Calculated properties

Crystal  Space group  Case  Method  Remark  Result
NiTiWO6  #102  -  r2SCAN+U  -  net magnetic moment μ 0.0 μB per atom
MgCdPd3Si  #160  -  PBEsol  -  cell volume per atom 16 Å^3/atom
InGaAs2(001)/VPt interface  -  -  r2SCAN with HSE06 band edges  this method failed its lab check  electron injection barrier 0.08 eV; hole injection barrier 0.44 eV
monoclinic zirconia  -  Cl_O–V_O center  PBE0  -  E_b ((Cl_O–V_O)^3+ formed from Cl_O^+ + V_O^2+, positive = bound) 0.48 eV; E_b ((Cl_O–V_O)^2+ formed from Cl_O^+ + V_O^+, positive = bound) 0.28 eV; E_b ((Cl_O–V_O)^+ formed from Cl_O^+ + V_O^0, positive = bound) 0.19 eV; E_b ((Cl_O–V_O)^0 formed from Cl_O^0 + V_O^0, positive = bound) 0.36 eV; E_b ((Cl_O–V_O)^- formed from Cl_O^0 + V_O^-, positive = bound) 0.33 eV; E_b ((Cl_O–V_O)^2- formed from Cl_O^- + V_O^-, positive = bound) 0.30 eV
AgAuF5  P-1  -  r2SCAN  -  formation energy relative to the convex hull 0.0 meV per atom; cohesion energy 2.79 eV/atom; mass density 6.20 g cm⁻³
SrFeN2  #2  -  r2SCAN  -  net magnetic moment μ 0.0 μB per atom
Sr2CaTi3O9  #123  -  r2SCAN  has imaginary modes; without LO-TO splitting  maximum zone-center phonon frequency (no LO-TO splitting) 821 cm⁻¹
KAgSO4  #82  -  TASK  -  m_e* 0.76 mₑ
YPdZn4  #63  -  r2SCAN  -  mean Bader charge on yttrium atoms 1.66 e; mean Bader charge on palladium atoms -0.96 e; mean Bader charge on zinc atoms -0.18 e
Pt4Cu15Au  #123  -  r2SCAN  -  interband part of Im ε(ω) at a photon energy of 0.5 eV 28; interband part of Im ε(ω) at a photon energy of 0.75 eV 35; interband part of Im ε(ω) at a photon energy of 1 eV 41; interband part of Im ε(ω) at a photon energy of 1.25 eV 28; interband part of Im ε(ω) at a photon energy of 1.5 eV 24; interband part of Im ε(ω) at a photon energy of 2 eV 17
UOsGa5  P4/mmm  -  r2SCAN  -  unsigned on-site spin magnetic moment (U, w/ SOC) 1.99 μ_B
K2PbNi(NO2)6  Fm-3  -  HSE06  -  computed bandgap energy 3.2 eV
Sc2Pt4GaAl  #164  -  r2SCAN  -  B_0 164 GPa
Sc5Ga2O2  #74  (010) slab  r2SCAN  -  surface energy γ 1.0 J m-2
W13Mn3  #38  -  r2SCAN  -  magnetisation μ_0M 0.29 T; spin polarization ratio at the Fermi level 35 %
Zr2ON2  #1  -  r2SCAN shifted to the HSE06 gap  -  optical absorption edge at 1 μm⁻¹ (direct transitions only) 3.21 eV; computed blueshift of the absorption onset from the bandgap 0.56 eV; optical absorption edge at 10 μm⁻¹ (direct transitions only) 3.84 eV; direct absorption coefficient at 589 nm 0.00 per μm; photovoltaic efficiency limit of a 0.5 μm film from direct optical transitions 3.2 %
a-W67N33  -  -  r2SCAN  a learned potential made the glass  ρ 15.9 g cm⁻³
La2RuPN  #129  -  r2SCAN  -  B_0 100 GPa
Am3NbO7  #2  -  r2SCAN  -  formation energy relative to the convex hull 0.0 meV per atom; cohesion energy 6.24 eV/atom; mass density 9.93 g cm⁻³; ΔE_f with SOC -3.260 eV/atom
K3Na2SnBi3  Ibca  -  HSE06  -  computed bandgap energy 0.5 eV
RaBaSe2  #166  -  PET-MAD-S 1.6 (machine-learned potential)  -  elastic stiffness coefficient c44 30.16 GPa; isotropic Poisson ratio (VRH) 0.232; longitudinal sound speed in the polycrystalline material 3.406 km/s; transverse acoustic velocity v_T in polycrystalline form 2.013 km/s; θ_D^el 197.1 K
B3 beryllium sulfide  -  P_S defect  r2SCAN, against HSE06's band edges  -  acceptor ionization energy 1.61 eV; deepest defect transition level, from the nearer of the VBM and CBM 1.61 eV
BaScS2F  #123  -  r2SCAN  -  softest optical mode frequency at q = 0 (negative if unstable) 70.62 cm⁻¹; average κ_L at 300 K 4.753 W/mK; lattice thermal conductivity perpendicular to the c axis at 300 K 4.351 W/mK; phonon thermal conductivity along the c-axis at 300 K 5.556 W/mK; κ_l,avg (300 K, no isotope scattering) 4.766 W/mK
C17H20N2O  P1  -  r2SCAN+rVV10  -  n-type DOS effective mass 8.9 mₑ; N_c at 300 K 6.6e+20 cm^-3; energy of the next conduction band above the lowest one 0.03 eV; effective mass of holes 16 mₑ; hole density-of-states effective mass 10 mₑ; 300 K effective density of valence-band states N_V 8.3e+20 cm^-3